Simulation summary

Calculations on Zn<sub>2</sub>Sn<sub>3</sub>O<sub>8</sub> (space group C2/m, No. 12) with WC yield a cell volume V (26 atoms) of 328.2 Å³. With DFT (r2SCAN), we obtain for Ca<sub>2</sub>Nb<sub>3</sub>Ge<sub>4</sub> (space group P2<sub>1</sub>/c, No. 14) a cell volume V (18 atoms) of 345.2 Å³. Calculations on zircon-type TmPO<sub>4</sub> with revPBE+D3 yield a cell volume V (24 atoms) of 278.9 Å³ and a volume per atom of 11.62 Å³. Calculations on SrMnFeAs<sub>2</sub> (space group I-4m2, No. 119) with DFT (r2SCAN) yield a cell volume V of 208.0 Å³ and a number of atoms in the cell of 10. Calculations on Cu<sub>4</sub>ZnGa<sub>4</sub>Al<sub>3</sub> (space group P-43m, No. 215) with DFT (r2SCAN) yield a cell volume V of 186.5 Å³ and a number of atoms in the cell of 12. Calculations on Sc<sub>11</sub>Rh<sub>4</sub>In<sub>9</sub> (space group Cmmm, No. 65) with r2SCAN+rVV10 yield a cell volume V of 979.2 Å³ and a number of atoms in the cell of 48. With r2SCAN+rVV10, we obtain for Rb<sub>2</sub>HgGeTe<sub>4</sub> (space group I-42m, No. 121) a cell volume V (Z = 2) of 557.0 Å³. Calculations on V<sub>4</sub>Al<sub>3</sub> (space group I4/mmm, No. 139) with DFT-PBEsol yield a cell volume V of 196.3 Å³ and a number of formula units Z of 2. With AM05, we obtain for Ir<sub>2</sub>Sb (space group Fm-3m, No. 225) a cell volume V of 214.6 Å³ and a number of formula units Z of 4. With PET-OMAD-S (machine-learned potential), we obtain for SrZnOTe (space group P6<sub>3</sub>mc, No. 186) a cell volume V of 181.9 Å³, a number of formula units Z of 2 and a volume per atom of 22.73 Å³. With DFT (r2SCAN), we obtain for AgCu2Se2 (space group Pmma) a cell volume V of 190.8 Å³ and a number of formula units Z of 2. Calculations on Pd<sub>3</sub>RhCo<sub>6</sub> (space group Amm2, No. 38) with PET-OMat-S (machine-learned potential) yield a cell volume V of 252.8 Å³ and a number of atoms in the cell of 20. Calculations on K<sub>4</sub>SnPbSe<sub>2</sub>Te<sub>2</sub> (space group Pm, No. 6) with TM yield a cell volume V of 389.1 Å³ and a number of atoms in the cell of 10. With DFT (r2SCAN), we obtain for IrAl<sub>6</sub>Si<sub>2</sub> (space group P-62m, No. 189) a cell volume V (Z = 1) of 143.6 Å³ and a volume per atom of 15.96 Å³. Calculations on Na<sub>2</sub>U<sub>2</sub>O<sub>7</sub> (space group C2/m, No. 12) with r2SCAN+rVV10 yield a cell volume V (44 atoms) of 629.6 Å³. Calculations on HfZr<sub>2</sub>InN (space group P4/mmm, No. 123) with DFT (r2SCAN) yield a cell volume V of 90.85 Å³ and a number of atoms in the cell of 5. With PET-OMAD-S (machine-learned potential), we obtain for Al a cell volume V (4 atoms) of 64.72 Å³. Calculations on Fe<sub>2</sub>(SeO<sub>3</sub>)<sub>3</sub> (space group P6<sub>3</sub>/m, No. 176) with r2SCAN+D3 (remark: D3 may have made this false) yield a cell volume V (28 atoms) of 390.6 Å³. With DFT (r2SCAN), we obtain for La2NiCu3 (space group Imm2) a cell volume V (12 atoms) of 242.9 Å³ and a volume per atom of 20.24 Å³. Calculations on PtGe (space group F-43m, No. 216) with revPBE yield a cell volume V (Z = 4) of 181.3 Å³. With r2SCAN+rVV10, we obtain for Cu<sub>2</sub>Se (space group P42<sub>1</sub>2, No. 90) a cell volume V of 107.2 Å³, a number of atoms in the cell of 6 and a volume per atom of 17.87 Å³. With hybrid DFT (HSE06), we obtain for K<sub>2</sub>PdS<sub>2</sub> (space group Immm, No. 71) a cell volume V (10 atoms) of 243.9 Å³. With DFT (r2SCAN), we obtain for GaAl<sub>4</sub>As<sub>5</sub> (space group R3m, No. 160) a cell volume V (hexagonal axes) of 685.5 Å³, a number of formula units Z of 3 and a volume per atom of 22.85 Å³. With DFT (r2SCAN), we obtain for TiMoC<sub>2</sub> (space group P6<sub>3</sub>/mmc, No. 194) a cell volume V (8 atoms) of 80.72 Å³ and a volume per atom of 10.09 Å³. Calculations on Y<sub>3</sub>RhIr<sub>2</sub> (space group Cmmm, No. 65) with DFT (r2SCAN) yield a cell volume V of 239.3 Å³, a number of formula units Z of 2 and a volume per atom of 19.94 Å³. Calculations on NaCdInSb2 (space group P2/m) with r2SCAN+rVV10 yield a cell volume V of 294.1 Å³, a number of atoms in the cell of 10 and a volume per atom of 29.41 Å³. Calculations on cubic HfO2 (space group Fm-3m) with DFT-PBE yield a cell volume V of 132.2 Å³, a number of formula units Z of 4 and a volume per atom of 11.02 Å³. Calculations on BiGa<sub>2</sub>O<sub>5</sub> (space group P2<sub>1</sub>/c, No. 14) with r2SCAN+rVV10 yield a cell volume V (64 atoms) of 717.4 Å³. Calculations on SrBi<sub>2</sub>O<sub>6</sub> (space group P-31m, No. 162) with r2SCANh yield a cell volume V (9 atoms) of 142.7 Å³. Calculations on In<sub>3</sub>Ga<sub>2</sub>AlAs<sub>6</sub> (space group C222, No. 21) with DFT (r2SCAN) yield a cell volume V of 612.3 Å³ and a number of atoms in the cell of 24. With DFT (r2SCAN), we obtain for Tl2Ni2NpS4 (space group C2/m) a cell volume V (18 atoms) of 401.0 Å³. Calculations on In3Cu5O4 (space group Cm) with DFT-PBEsol yield a cell volume V (Z = 2) of 372.9 Å³.